DFT results

Ni4ZnAl5 intermetallic (P4/mmm) / r2SCAN meta-GGA / optical absorption per unit volume of a small spherical particle in water between 400 and 700 nm: 19 μm²/μm³ / optical absorption per unit volume of a small spherical particle in water between 700 and 1350 nm: 4.4 μm²/μm³
Rb2CrF5 (rubidium chromium fluoride) (Pnma) / r²SCAN+U / square root of the per-axis mean-square displacement (MSD) of Rb at 0 K: 0.050 Å / square root of the per-axis mean-square displacement (MSD) of Cr at 0 K: 0.041 Å / square root of the per-axis mean-square displacement (MSD) of F at 0 K: 0.068 Å
LiCuGa2Te4 (lithium copper gallium telluride) (I-42m) / PET-OMat-S (machine-learned potential) / Hill shear modulus: 18.35 GPa / aggregate Young's modulus Y (VRH): 47.26 GPa / single-crystal elastic constant C11: 53.03 GPa / single-crystal elastic constant C12: 30.38 GPa / single-crystal elastic constant C13: 28.34 GPa / single-crystal elastic constant C33: 53.96 GPa
Cs2(N3)Cl (P4/mbm) / r²SCAN+rVV10 / effective mass of electrons: 0.73 m0
YAgSSe (P21) / DFT (PBEsol) / softest optical mode frequency at q = 0 (negative if unstable): 44.31 cm^-1
Cs8As2Te (Immm) / HSE06 hybrid DFT / computed Eg (direct): 1.23 eV / computed SOC-corrected band gap: 0.96 eV / computed Eg^dir (with SOC): 1.20 eV
Sr2TeS (R-3m) / r²SCAN+SOC / intrinsic thermopower at 900 K: -435 μV K⁻¹
Si2Se3S (Cm), F substitutional on S (F_{S}), in the growth that favours it most / r²SCAN+rVV10 with HSE06 band edges / formation energy in the +1 charge state with the Fermi level at the valence band maximum: 0.70 eV / formation energy in the 0 charge state with the Fermi level at the valence band maximum: 1.71 eV / formation energy in the -1 charge state with the Fermi level at the valence band maximum: 3.68 eV
Sc8Fe2Ag (Imm2) / r2SCAN meta-GGA / plasma frequency: 1.44 eV / √⟨v_F²⟩: 1.47 ×10⁵ m/s / ρ0λ product: 37.3 ×10⁻¹⁶ Ω m² / smallest principal plasma frequency: 0.89 eV / Drude plasma energy (maximum over directions): 2.02 eV / ρλ along the most favorable axis: 19.3 ×10⁻¹⁶ Ω m²
HgZn3O4 (mercury zinc oxide) (Pmn21) / r²SCANh / net magnetic moment μ: 0.00 Bohr magnetons per atom
Na3WF8 (sodium tungsten fluoride) (C2/c) / HSE06 hybrid DFT / size of the largest magnetic moment inside any tungsten atomic sphere: 0.50 μ_B
Mg2TiTaO6 (magnesium titanium tantalum oxide) (P1) / r²SCAN+U / rigidity modulus: 81 GPa / Young's modulus E: 209 GPa
MgPd2Al (P4/mmm) / r2SCAN meta-GGA / CIE L*: 82 / color coordinate a*: 7 / CIELAB b* (+ yellow, − blue): 29 / chroma (C*ab): 29
YScWO6 (P-31c) / r²SCAN shifted to the HSE06 gap / ordinary refractive index at 589 nm: 2.19 / real part of the refractive index for E ∥ c at 589 nm: 2.09
lithium indium ditelluride (LiInTe2) (R-3m) / DFT (PBEsol) / softest optical mode frequency at q = 0 (negative if unstable): 45.35 cm^-1
Ba4MgSi2N6 (Fddd), N monovacancy (V_{N}), site 32h at 0.09 0.37 0.44, in the growth that favours it most / r²SCAN with HSE06 band edges (remark: further charges may be stable) / formation energy with the Fermi level at midgap: 0.63 eV
non-crystalline SiBaZrON (20.5 at.% Si, 13.8 at.% Ba, 5.1 at.% Zr, 52.2 at.% O and 8.5 at.% N) / r²SCAN+rVV10 (remark: a learned potential made the glass) / mass density: 4.164 g/cm³ / elastic modulus: 63.6 GPa / ⟨CN_cation⟩: 5.54 / mean bond distance: 2.288 Å / formation energy: -2.94 eV/atom
K2Cu3Se3 (potassium copper selenide) (P63/mcm), (11-21) slab / r²SCAN+rVV10 / work function Φ: 3.67 eV
Zn2ZrF8 (zinc zirconium fluoride) (C2/m) / r2SCAN meta-GGA / unsigned quadrupole coupling constant (QCC) of Zr: 37.6 MHz / highest pure quadrupole resonance frequency of zirconium: 11.3 MHz
FrNaHgSe2 (francium sodium mercury selenide) (Cmme) / HSE06 hybrid DFT / computed band-gap energy: 2.77 eV
CaAgAsO4 (Cmcm), at 300 K / r2SCAN meta-GGA / κL,a: 2.4 W/(m·K) / b-axis lattice thermal conductivity: 2.1 W/(m·K) / lattice thermal conductivity along [001]: 4.4 W/(m·K)
C13H11ClO3S (P-1) / r²SCAN+rVV10 / hole effective mass mh* at 2° from [100]: 1.7 m0 / hole effective mass at 12 degrees from the crystallographic c direction: 28 m0
CdZn4Te4Se (Imm2), N substitutional on Te (N_{Te}), site 4d at 0 0.3 0.28 / r²SCAN+rVV10 with HSE06 band edges / (0/-1) CTL above the VBM: 0.04 eV / (0/-1) CTL below the CBM: 1.98 eV
Tb2Co(SO4)2(TeO3)2 (P-1) / r²SCAN+U / cV(298 K): 0.403 J g⁻¹ K⁻¹
Ge3As2P (C2/m) / r²SCAN+rVV10 / hydrostatic bulk modulus: 23.2 GPa
Fe3Se (Cmcm) / HSE06 hybrid DFT / net magnetic moment μ: 2.43 Bohr magnetons per atom
Ba6Pd5O15 (barium palladium oxide) (R32) / SevenNet-0 (machine-learned potential) (remark: without LO-TO splitting) / highest-frequency Γ mode without LO–TO splitting: 571 cm^-1
Sr2ScGaTe5 (strontium scandium gallium telluride) (Cmc21), (010) slab, outermost layer a half-occupied layer of Te, subsurface Te, from the bulk band edges / HSE06 hybrid DFT / valence band maximum below the vacuum level: 5.77 eV
K2VMnF6 (Fm-3m) / SevenNet-0 (machine-learned potential) / longitudinal sound speed in the polycrystalline material: 5.224 km/s / transverse acoustic velocity vT in polycrystalline form: 2.759 km/s / θD from elastic constants: 370.8 K
Sn2As2Se5 (P-3m1), P-3m1 order with 14% unlike pairs / r²SCAN+rVV10 / cell volume per atom: 25.5 A^3/atom
CaAgScF6 (calcium silver scandium fluoride) (P42nm), n-type conduction / HSE06+SOC / largest ratio of power factor to scattering time at 600 K: 9.4 ×10¹⁰ W/(m K² s) / largest ratio of power factor to scattering time at 900 K: 17 ×10¹⁰ W/(m K² s)
ScCuZn4 intermetallic (Pmma) / r2SCAN meta-GGA / real relative permittivity (n² − k²) at 633 nm: -3.8 / Im(ε) at 633 nm: 22